Simulation summary

According to r2SCAN meta-GGA, Hf$_{3}$IrN [Cmcm] has a unit-cell volume (Z = 4) of 326.2 Å³.

At the DFT (PBE) level, YCo$_{3}$AlSi [P-6m2] shows a unit-cell volume (6 atoms) of 85.04 Å³.

At the DFT (PBEsol) level, Cs$_{2}$Cu$_{2}$ZrTe$_{4}$ [C222] shows a unit-cell volume (Z = 2) of 579.2 Å³.

At the r2SCAN meta-GGA level, AgZn$_{2}$AlS$_{4}$ [I-42m] shows a unit-cell volume of 326.1 Å³, a number of atoms in the cell of 16 and a volume per atom of 20.38 Å³.

According to vdW-DF2, PdCd$_{3}$ [Pm-3m] has a unit-cell volume (Z = 1) of 84.64 Å³.

At the r2SCAN+D3(BJ) level, C20H12I2N4O4 [Cc] shows a unit-cell volume (Z = 4) of 1939 Å³ and a volume per atom of 11.54 Å³.

At the r2SCAN meta-GGA level, ordered Ba$_{0.75}$Ca$_{0.25}$ [Fm-3m] shows a unit-cell volume of 941.6 Å³ and a number of atoms in the cell of 16.

According to r2SCAN+rVV10, CaBi$_{2}$Sb [P4/mmm] has a unit-cell volume (4 atoms) of 116.9 Å³.